- SrB2O4 (Pbcn, #60), native Sr interstitial: r2SCAN with HSE06 band edges (remark: further charges may be stable) no. of unpaired electrons for defect charge +2 0.00, no. of unpaired electrons for defect charge +1 1, no. of unpaired electrons for defect charge 0 0.00
- Ca2Hf7O16 (R-3, #148), native Ca interstitial: r2SCAN with HSE06 band edges no. of unpaired electrons for defect charge +2 0.00, no. of unpaired electrons for defect charge +1 1, no. of unpaired electrons for defect charge 0 0.00
- ZrS2 (P63mc, #186), P incorporated on the S sublattice, on the 2b lattice site, (x, y, z) = (1/3, 2/3, 0.38): r2SCAN+rVV10 with HSE06 band edges no. of unpaired electrons for defect charge 0 1, no. of unpaired electrons for defect charge -1 0.00
- Y6WO12 (R-3, #148), native O interstitial: r2SCAN with HSE06 band edges no. of unpaired electrons for defect charge +2 0.00, no. of unpaired electrons for defect charge +1 1, no. of unpaired electrons for defect charge 0 0.00, no. of unpaired electrons for defect charge -2 0.00
- two-layer pseudowollastonite (CaSiO3), N incorporated on the O sublattice, Wyckoff position 8f (0.11, 0.31, 0.75): r2SCAN with HSE06 band edges (remark: further charges may be stable) no. of unpaired electrons for defect charge 0 1, no. of unpaired electrons for defect charge -1 0.00
- luzonite-type InGa3P4, Ga vacancy: r2SCAN with HSE06 band edges (remark: further charges may be stable) no. of unpaired electrons for defect charge +3 0.00, no. of unpaired electrons for defect charge +1 0.00, no. of unpaired electrons for defect charge -2 1, no. of unpaired electrons for defect charge -3 0.00
- Zn3BeTe4 (P-43m, #215), F incorporated on the Te sublattice: r2SCAN+rVV10 with HSE06 band edges no. of unpaired electrons for defect charge +1 0.00, no. of unpaired electrons for defect charge -1 0.00, no. of unpaired electrons for defect charge -2 1, no. of unpaired electrons for defect charge -3 0.00
- Y2WO6 (P212121, #19), C incorporated on the O sublattice, 4a position with (x, y, z) = (0.18, 0.64, 0.82): r2SCAN with HSE06 band edges (remark: further charges may be stable) no. of unpaired electrons for defect charge +4 0.00, no. of unpaired electrons for defect charge +3 1, no. of unpaired electrons for defect charge +2 0.00, no. of unpaired electrons for defect charge 0 0.00, no. of unpaired electrons for defect charge -2 0.00